DFT results

compound	space group	theory	remark	magnetic moment [μB/formula unit]
NiCl2	P-3m1, no. 164	HSEsol	other calculations of this phase find no net moment	2.00
stannite-type SnMnCu2S4	-	WC	other calculations of this phase find no net moment	4.73
FeO2	P42nm	HSE06 hybrid DFT	-	0.00
Rb2MgI4	I4/mmm	r2SCAN+rVV10	-	0.00
Mn10Si9BN20	I-4	r2SCAN meta-GGA	-	0.00
Pt2La3	R-3m, no. 166	r2SCAN+rVV10	-	0.3
SnCoW2	I4/mmm, no. 139	r2SCAN meta-GGA	-	2.03
Al4Rh3Co	P4/mmm, no. 123	r2SCAN meta-GGA	-	0.51
Fe2Mn2Sm2Ba2O11	P-42m, no. 111	r2SCAN meta-GGA	4f moments left out	0.00
Sr2FeRuO6	Fm-3m	r2SCAN meta-GGA	other calculations of this phase find no net moment	7.97
Au2SiSe3	P21/c, no. 14	r2SCAN meta-GGA	-	0.00
IrOs	Pmma, no. 51	r2SCAN meta-GGA	-	0.00
Ga3Pd2La	P6/mmm, no. 191	DFT (PBEsol)	-	0.00
La2ScIn2	C2/m	r2SCAN meta-GGA	-	0.31
ScBiSr2O6	P21/c, no. 14	r2SCANh	-	0.00
VMnN2	R-3m, no. 166	DFT (PBE)	another spin order may be lower	3.32
W2Na2O7	Cmc21, no. 36	r2SCAN meta-GGA	-	0.00
ScInGaNiO6	R3	DFT (PBEsol)	another spin order may be lower	1.0
AlAgCo	P3m1, no. 156	DFT (PBEsol)	another spin order may be lower	1.55
Ti8HfC	R3m, no. 160	r2SCAN meta-GGA	-	0.00
SnAu4P10	R3m, no. 160	r2SCAN meta-GGA	-	0.00
IrCs2FCl5	I4mm, no. 107	DFT (PBEsol)	-	1.00
trirutile Ta2ZnO6	-	HSE06 hybrid DFT	-	0.00
Mn2Mg3N4	Cm, no. 8	r2SCAN meta-GGA	-	0.00
LuLiK2P2	Ibam, no. 72	HSEsol	-	0.00
Ga6Mn2P	P4/mmm, no. 123	r2SCAN meta-GGA	-	0.00
Ru3YP4	Pnnm, no. 58	r2SCAN+rVV10	-	0.00
SbSeCl	C2/m, no. 12	r2SCAN+D4	-	0.00
Sr3As14	P21/c, no. 14	r2SCAN meta-GGA	-	0.00
MnGeO4	Pnma, no. 62	r2SCAN+rVV10	-	0.00
MnK2F4	I4/mmm, no. 139	r2SCAN+U+rVV10	-	0.00
Bi3PbHg4	I4/mmm, no. 139	r2SCAN meta-GGA	-	0.00